First-principles data

formula & symmetry & functional & result \\
\hline
Pd5 Pt1 Ti6 & Immm & DFT-r2SCAN & plasma frequency ω$_p$ 4.61 eV; root-mean-square Fermi velocity 3.98 ×10⁵ m/s; ρλ 9.81 ×10⁻¹⁶ Ω m²; minimum plasma frequency 4.20 eV; largest intraband plasma frequency 5.19 eV; product of resistivity and electron mean free path along the most favourable axis 7.92 ×10⁻¹⁶ Ω m² \\
Rh3 Sc1 & Pm$\bar{3}$m & DFT-r2SCAN & plasma frequency ω$_p$ 5.92 eV; root-mean-square Fermi velocity 4.71 ×10⁵ m/s; ρλ 7.49 ×10⁻¹⁶ Ω m² \\
Dy2OsB6 & Pbam & DFT-r2SCAN & plasma frequency ω$_p$ 1.63 eV; root-mean-square Fermi velocity 3.94 ×10⁵ m/s; ρλ 78.2 ×10⁻¹⁶ Ω m²; minimum plasma frequency 1.15 eV; largest intraband plasma frequency 1.85 eV; product of resistivity and electron mean free path along the most favourable axis 64.5 ×10⁻¹⁶ Ω m² \\
Cr1 Pt3 V1 & C2/c & DFT-r2SCAN & plasma frequency ω$_p$ 2.46 eV; root-mean-square Fermi velocity 2.24 ×10⁵ m/s; ρλ 21.0 ×10⁻¹⁶ Ω m²; minimum plasma frequency 2.06 eV; largest intraband plasma frequency 3.09 eV; product of resistivity and electron mean free path along the most favourable axis 16.2 ×10⁻¹⁶ Ω m² \\
N1 Nb3 Zn1 & Cmcm & DFT-r2SCAN & plasma frequency ω$_p$ 3.28 eV; root-mean-square Fermi velocity 3.66 ×10⁵ m/s; ρλ 17.8 ×10⁻¹⁶ Ω m²; minimum plasma frequency 2.86 eV; largest intraband plasma frequency 3.53 eV; product of resistivity and electron mean free path along the most favourable axis 15.0 ×10⁻¹⁶ Ω m² \\
Ga1 Pd1 Pt1 Zn1 & F$\bar{4}$3m & DFT-r2SCAN & plasma frequency ω$_p$ 7.91 eV; root-mean-square Fermi velocity 9.74 ×10⁵ m/s; ρλ 7.88 ×10⁻¹⁶ Ω m² \\
Ag5 Hg1 O6 Sb1 & P$\bar{3}$1c & DFT-r2SCAN & plasma frequency ω$_p$ 0.45 eV; root-mean-square Fermi velocity 2.08 ×10⁵ m/s; ρλ 668 ×10⁻¹⁶ Ω m²; minimum plasma frequency 0.43 eV; largest intraband plasma frequency 0.46 eV; product of resistivity and electron mean free path along the most favourable axis 647 ×10⁻¹⁶ Ω m² \\
La6P3OS2 & C2/m & r2SCAN+rVV10 & plasma frequency ω$_p$ 3.64 eV; root-mean-square Fermi velocity 6.09 ×10⁵ m/s; ρλ 23.7 ×10⁻¹⁶ Ω m²; minimum plasma frequency 3.32 eV; largest intraband plasma frequency 3.96 eV; product of resistivity and electron mean free path along the most favourable axis 20.8 ×10⁻¹⁶ Ω m² \\
Ir3 Pt1 Sc4 & P4/mmm & DFT-r2SCAN & plasma frequency ω$_p$ 5.09 eV; root-mean-square Fermi velocity 7.28 ×10⁵ m/s; ρλ 15.0 ×10⁻¹⁶ Ω m²; minimum plasma frequency 3.42 eV; largest intraband plasma frequency 7.37 eV; product of resistivity and electron mean free path along the most favourable axis 7.73 ×10⁻¹⁶ Ω m² \\
B2 Pt8 Zn1 & C2/m & DFT-r2SCAN & plasma frequency ω$_p$ 3.93 eV; root-mean-square Fermi velocity 4.38 ×10⁵ m/s; ρλ 15.6 ×10⁻¹⁶ Ω m²; minimum plasma frequency 3.75 eV; largest intraband plasma frequency 4.06 eV; product of resistivity and electron mean free path along the most favourable axis 14.4 ×10⁻¹⁶ Ω m² \\
In2 Ir1 La2 Pd3 & P3m1 & DFT-r2SCAN & plasma frequency ω$_p$ 3.94 eV; root-mean-square Fermi velocity 5.33 ×10⁵ m/s; ρλ 17.7 ×10⁻¹⁶ Ω m²; minimum plasma frequency 2.71 eV; largest intraband plasma frequency 4.43 eV; product of resistivity and electron mean free path along the most favourable axis 14.4 ×10⁻¹⁶ Ω m² \\
As2 Rh3 & P$\bar{4}$m2 & DFT-r2SCAN & plasma frequency ω$_p$ 3.72 eV; root-mean-square Fermi velocity 4.20 ×10⁵ m/s; ρλ 15.7 ×10⁻¹⁶ Ω m²; minimum plasma frequency 3.58 eV; largest intraband plasma frequency 3.99 eV; product of resistivity and electron mean free path along the most favourable axis 14.6 ×10⁻¹⁶ Ω m² \\
Mg2Pd2Pt3 & C2/m & DFT-r2SCAN & plasma frequency ω$_p$ 3.13 eV; root-mean-square Fermi velocity 2.78 ×10⁵ m/s; ρλ 17.9 ×10⁻¹⁶ Ω m²; minimum plasma frequency 2.93 eV; largest intraband plasma frequency 3.36 eV; product of resistivity and electron mean free path along the most favourable axis 16.0 ×10⁻¹⁶ Ω m² \\
La8Ge3Sb3 & C2 & r2SCAN+rVV10 & plasma frequency ω$_p$ 1.67 eV; root-mean-square Fermi velocity 1.88 ×10⁵ m/s; ρλ 36.3 ×10⁻¹⁶ Ω m²; minimum plasma frequency 1.28 eV; largest intraband plasma frequency 2.00 eV; product of resistivity and electron mean free path along the most favourable axis 26.5 ×10⁻¹⁶ Ω m² \\
Ir1 La1 O1 Sb1 & P4/nmm & DFT-r2SCAN & plasma frequency ω$_p$ 3.08 eV; root-mean-square Fermi velocity 4.93 ×10⁵ m/s; ρλ 25.9 ×10⁻¹⁶ Ω m²; minimum plasma frequency 0.81 eV; largest intraband plasma frequency 3.73 eV; product of resistivity and electron mean free path along the most favourable axis 17.7 ×10⁻¹⁶ Ω m² \\
Ag1 P2 Pd7 & I4/mmm & DFT-r2SCAN & plasma frequency ω$_p$ 4.19 eV; root-mean-square Fermi velocity 4.73 ×10⁵ m/s; ρλ 15.3 ×10⁻¹⁶ Ω m²; minimum plasma frequency 4.06 eV; largest intraband plasma frequency 4.43 eV; product of resistivity and electron mean free path along the most favourable axis 14.9 ×10⁻¹⁶ Ω m² \\
Hf2Mo3Cr & R-3m & DFT-r2SCAN & plasma frequency ω$_p$ 3.96 eV; root-mean-square Fermi velocity 4.21 ×10⁵ m/s; ρλ 14.4 ×10⁻¹⁶ Ω m²; minimum plasma frequency 2.30 eV; largest intraband plasma frequency 4.57 eV; product of resistivity and electron mean free path along the most favourable axis 11.1 ×10⁻¹⁶ Ω m² \\
Ga1 Mg1 Rh2 & P4/mmm & DFT-r2SCAN & plasma frequency ω$_p$ 5.72 eV; root-mean-square Fermi velocity 8.04 ×10⁵ m/s; ρλ 12.6 ×10⁻¹⁶ Ω m²; minimum plasma frequency 5.16 eV; largest intraband plasma frequency 5.98 eV; product of resistivity and electron mean free path along the most favourable axis 11.5 ×10⁻¹⁶ Ω m² \\
As1 Rh2 Sn1 Sr1 & P4/nmm & DFT-r2SCAN & plasma frequency ω$_p$ 3.68 eV; root-mean-square Fermi velocity 4.04 ×10⁵ m/s; ρλ 15.6 ×10⁻¹⁶ Ω m²; minimum plasma frequency 2.78 eV; largest intraband plasma frequency 4.05 eV; product of resistivity and electron mean free path along the most favourable axis 13.0 ×10⁻¹⁶ Ω m² \\
Tl2Po5 & C2/m & r2SCAN+rVV10 & plasma frequency ω$_p$ 3.68 eV; root-mean-square Fermi velocity 7.12 ×10⁵ m/s; ρλ 28.8 ×10⁻¹⁶ Ω m²; minimum plasma frequency 2.42 eV; largest intraband plasma frequency 5.23 eV; product of resistivity and electron mean free path along the most favourable axis 16.9 ×10⁻¹⁶ Ω m² \\
In3 Pd1 Y2 & Pmm2 & DFT-r2SCAN & plasma frequency ω$_p$ 4.10 eV; root-mean-square Fermi velocity 5.35 ×10⁵ m/s; ρλ 17.3 ×10⁻¹⁶ Ω m²; minimum plasma frequency 2.98 eV; largest intraband plasma frequency 5.30 eV; product of resistivity and electron mean free path along the most favourable axis 11.2 ×10⁻¹⁶ Ω m² \\
Fe6AlSi & P4/mmm & DFT-r2SCAN & plasma frequency ω$_p$ 3.86 eV; root-mean-square Fermi velocity 3.87 ×10⁵ m/s; ρλ 14.4 ×10⁻¹⁶ Ω m²; minimum plasma frequency 3.84 eV; largest intraband plasma frequency 3.88 eV; product of resistivity and electron mean free path along the most favourable axis 14.1 ×10⁻¹⁶ Ω m² \\
La2PdAl & R3m & DFT-r2SCAN & plasma frequency ω$_p$ 3.73 eV; root-mean-square Fermi velocity 3.82 ×10⁵ m/s; ρλ 14.1 ×10⁻¹⁶ Ω m²; minimum plasma frequency 3.36 eV; largest intraband plasma frequency 4.38 eV; product of resistivity and electron mean free path along the most favourable axis 10.9 ×10⁻¹⁶ Ω m² \\
D03 NdMg$_3$ & - & DFT-r2SCAN & plasma frequency ω$_p$ 4.35 eV; root-mean-square Fermi velocity 6.35 ×10⁵ m/s; ρλ 16.6 ×10⁻¹⁶ Ω m² \\
Ba1 Cd1 Sb2 Yb1 & Cmc2$_1$ & r2SCAN+rVV10 & plasma frequency ω$_p$ 0.68 eV; root-mean-square Fermi velocity 1.70 ×10⁵ m/s; ρλ 297 ×10⁻¹⁶ Ω m²; minimum plasma frequency 0.38 eV; largest intraband plasma frequency 1.02 eV; product of resistivity and electron mean free path along the most favourable axis 158 ×10⁻¹⁶ Ω m² \\
In3 Mg4 Pt2 & C2/m & DFT-r2SCAN & plasma frequency ω$_p$ 4.94 eV; root-mean-square Fermi velocity 8.51 ×10⁵ m/s; ρλ 18.3 ×10⁻¹⁶ Ω m²; minimum plasma frequency 3.99 eV; largest intraband plasma frequency 5.63 eV; product of resistivity and electron mean free path along the most favourable axis 14.8 ×10⁻¹⁶ Ω m² \\
Ca5 La1 Pt6 & Cmmm & DFT-r2SCAN & plasma frequency ω$_p$ 4.02 eV; root-mean-square Fermi velocity 7.93 ×10⁵ m/s; ρλ 26.1 ×10⁻¹⁶ Ω m²; minimum plasma frequency 3.90 eV; largest intraband plasma frequency 4.14 eV; product of resistivity and electron mean free path along the most favourable axis 24.0 ×10⁻¹⁶ Ω m² \\
SrMgAu2Si2 & P-3m1 & DFT-r2SCAN & plasma frequency ω$_p$ 4.66 eV; root-mean-square Fermi velocity 7.00 ×10⁵ m/s; ρλ 16.6 ×10⁻¹⁶ Ω m²; minimum plasma frequency 3.99 eV; largest intraband plasma frequency 4.96 eV; product of resistivity and electron mean free path along the most favourable axis 15.4 ×10⁻¹⁶ Ω m² \\
Cu1 Ir2 Ta1 & I4/mmm & DFT-r2SCAN & plasma frequency ω$_p$ 5.73 eV; root-mean-square Fermi velocity 6.17 ×10⁵ m/s; ρλ 9.88 ×10⁻¹⁶ Ω m²; minimum plasma frequency 4.75 eV; largest intraband plasma frequency 7.32 eV; product of resistivity and electron mean free path along the most favourable axis 6.38 ×10⁻¹⁶ Ω m² \\
Ga2 Mg2 Pt1 & C2/m & DFT-r2SCAN & plasma frequency ω$_p$ 5.79 eV; root-mean-square Fermi velocity 8.50 ×10⁵ m/s; ρλ 13.2 ×10⁻¹⁶ Ω m²; minimum plasma frequency 4.40 eV; largest intraband plasma frequency 6.70 eV; product of resistivity and electron mean free path along the most favourable axis 10.1 ×10⁻¹⁶ Ω m² \\
TiPH & P-6m2 & DFT-r2SCAN & plasma frequency ω$_p$ 1.01 eV; root-mean-square Fermi velocity 3.10 ×10⁵ m/s; ρλ 188 ×10⁻¹⁶ Ω m²; minimum plasma frequency 0.65 eV; largest intraband plasma frequency 1.15 eV; product of resistivity and electron mean free path along the most favourable axis 154 ×10⁻¹⁶ Ω m² \\
La6AgIn5 & Cmmm & DFT-r2SCAN & plasma frequency ω$_p$ 2.21 eV; root-mean-square Fermi velocity 2.81 ×10⁵ m/s; ρλ 34.9 ×10⁻¹⁶ Ω m²; minimum plasma frequency 2.16 eV; largest intraband plasma frequency 2.29 eV; product of resistivity and electron mean free path along the most favourable axis 29.6 ×10⁻¹⁶ Ω m² \\